| Compound | Space group | System | Theory | Result |
|---|---|---|---|---|
| ZrTiN2 | I4_1/amd | spin-orbit: if heavy | r²SCAN with the coupling to phonons | γ (r2SCAN, with SOC correction if any) 7.74 mJ/(mol K²) |
| hibonite (CaAl12O19) | - | (10-12) surface, outermost layer half a plane of Al, subsurface AlO, from the bulk band edges | r2SCAN | E_vac − E_CBM 1.06 eV |